First-principles data

Task: estimate the r2SCAN+rVV10 result for Hf1 Se4 Te1 in P2/m.
Answer: volume of the unit cell 160.9 Å³ and number of atoms in the cell 6

Q: What does PBE give for the Ca-Hg-Sn compound CaHgSn2 in P4/mmm?
A: The conventional cell volume is 105.9 Å³ and the number of atoms in the cell is 4.

Q: What does rev-vdW-DF2 give for Ge1 I3 in R-3?
A: The unit cell volume (hexagonal axes, 24 atoms) is 1003 Å³ and the volume per atom is 41.81 Å³.

Q: What does PBEsol give for costibite cobalt antimony sulfide?
A: The unit-cell volume is 98.71 Å³ and the number of formula units Z is 2.